DFT (r2SCAN) predicts that YScIr4 (space group F-43m) has a position of the reflectivity dip of 740 nm and a R at the reflectance dip of 60 %.